Simulation summary

Na3LaPu2Te6 (C2/m) by HSE06 hybrid DFT → calculated direct band gap 1.66 eV
ScW (P4/nmm), (001) surface, 22.5-Å-thick slab by DFT (PBEsol) → mean density of states in a window of roughly ±0.2 eV centred on EF 0.802 states/eV per atom
Ca19In8N7 (Fm-3m) by r2SCAN meta-GGA (remark: metallic, and in good metals electrons carry most of the heat) → K/G 1.40, longitudinal elastic wave velocity (vl) 5.18 km/s, S-wave velocity VS 3.13 km/s, average sound velocity 3.46 km/s, characteristic Debye temperature Θ 361 K, minimum lattice contribution to the thermal conductivity 0.78 W/(m K)
CaBiO(PO4) (P-1), at 600 K by r2SCAN meta-GGA → phonon frequency below which 50% of the heat is carried 43 1/cm, phonon frequency below which 90% of the heat is carried 274 1/cm
ThSe2 (Pnma) by r²SCAN+rVV10 → bulk modulus B0 88 GPa
ZnAl2SeS3 (P1) by r2SCAN meta-GGA (remark: signs depend on the cell's orientation) → clamped-ion electro-optic coefficient r41 1.35 pm/V, clamped-ion electro-optic coefficient r52 1.36 pm/V, clamped-ion electro-optic coefficient r63 1.35 pm/V, clamped-ion electro-optic coefficient r51 -0.19 pm/V, clamped-ion electro-optic coefficient r53 0.20 pm/V, clamped-ion electro-optic coefficient r11 0.15 pm/V
Cu2CdSnSe2S2 (C2) by r2SCAN meta-GGA → vibrational free energy F_vib at T = 50 K 29 meV per atom, vibrational free energy F_vib at T = 100 K 23 meV per atom, vibrational free energy F_vib at T = 200 K 1 meV per atom, vibrational free energy F_vib at T = 298 K -33 meV per atom, vibrational free energy F_vib at T = 600 K -178 meV per atom, vibrational free energy F_vib at T = 1000 K -430 meV per atom
Ba2As2O7 (P-1) by r2SCAN meta-GGA → total magnetic moment per atom 0.00 μ_B/atom
BaPt3Cu2 (P6/mmm), Ba-site Rb (Rb_Ba), 1/6 substitution by optPBE-vdW → mean density of states in a window of roughly ±0.4 eV centred on EF 0.560 states/eV per atom
Mg(OH)Cl (P63mc) by r²SCAN+rVV10 → effective mass of electrons 0.41 m_0
Cr4O7 (P-1) by r²SCAN+U → D(EF) 0.25 per eV per atom
K2BaIrO4 (I-4m2) by DFT (PBEsol) → effective mass of electrons 2.42 m_0